First-principles data

compound  space group  functional  result
ZrEuI$_6$  #15  r2SCAN+rVV10  Eu-site V$_{zz}$ 2.56 ×10²¹ V/m²; EFG asymmetry (Eu) 0.47; magnitude of C$_Q$(Eu) 56.0 MHz; highest-frequency Eu NQR line 16.1 MHz; Zr-site V$_{zz}$ -1.22 ×10²¹ V/m²; EFG asymmetry (Zr) 0.60
Ga$_2$In$_4$N$_3$As$_3$  #156  DFT (r2SCAN)  cell volume per atom 20 Å³/atom
ordered Ga$_{0.25}$Al$_{0.75}$P  #215  DFT (r2SCAN)  mean linear CTE at 300 K 4.0 ppm/K; average linear CTE (300–1000 K) 5.0 ppm/K; fully quasi-harmonic thermal expansion coefficient at 300 K 4.0 ppm/K; mode-averaged Grüneisen parameter ⟨γ⟩ at T = 300 K 0.63; rate of pressure rise with temperature at constant volume at 300 K 1.1 MPa/K; relative volume increase due to zero-point motion 0.49 % of volume
Zr4CuP  P4/mcc  DFT (r2SCAN)  Fermi-level DOS projected onto Zr 4d orbitals (per eV per Zr atom) 0.96; Fermi-level DOS projected onto Cu 3d orbitals (per eV per Cu atom) 0.16; Fermi-level DOS projected onto P 3p orbitals (per eV per P atom) 0.13
Ag$_3$Mg$_6$Sr$_2$  #189  DFT (r2SCAN)  ρ × λ (worst axis) 15.9 ×10⁻¹⁶ Ω m²
Hg·NH$_3$  #39  r2SCAN+rVV10  ω$_p$ 2.25 eV; root-mean-square Fermi velocity 6.69 ×10⁵ m/s; ρλ 70.2 ×10⁻¹⁶ Ω m²; ω$_p$,min 0.13 eV; maximum Drude plasma frequency 2.86 eV; electrical resistivity times electron mean free path (ρ·λ) for transport along the best axis 44.4 ×10⁻¹⁶ Ω m²
Mn2SiO3(OH)2·H2O  Pca21  r2SCAN+U+rVV10 and HSE06  stiffness matrix element C$_{44}$ 19.5 GPa; stiffness matrix element C$_{55}$ 55.6 GPa; stiffness matrix element C$_{66}$ 17.2 GPa
ordered Mg$_{0.5}$Cd$_{0.5}$S  #122  DFT (r2SCAN)  heat of formation -1.2 eV per atom